r²SCAN, from the Fermi surface run on Hf2GaN (No. 194) finished: mean plasma frequency = 4.38 eV
HSE06 hybrid DFT run on BaSr2CuF8 (No. 2) finished: sizes of the largest moments within atomic spheres (Cu) = 0.81 μB
r2SCAN meta-GGA run on CrFe2Co (P4/mmm) finished: net moment = 0.71 μB per atom
r2SCAN meta-GGA run on Ta3Fe (No. 11) finished: mean Bader basin volume (Ta) = 16.9 Å³, mean Bader basin volume (Fe) = 15.0 Å³
HSE06 hybrid DFT run on C6H9ClCuN2O4 (P-1) finished: sizes of the largest moments within atomic spheres (Cu) = 0.73 μB
r²SCAN+rVV10 run on Rb2LiTaSe4 (Fddd) finished: mean Bader basin volume (Rb) = 29.9 Å³, mean Bader basin volume (Li) = 3.7 Å³, mean Bader basin volume (Ta) = 16.1 Å³, mean Bader basin volume (Se) = 43.5 Å³
r²SCAN+D3(BJ) run on NaTaOCl4 (C2), -1.6% biaxial strain in the (100) plane (remark: without LO-TO splitting) finished: top optical phonon = 546 cm⁻¹
r2SCAN meta-GGA run on RhPd2 (No. 139) finished: nearest neighbours (Rh–Pd) = 2.73 Å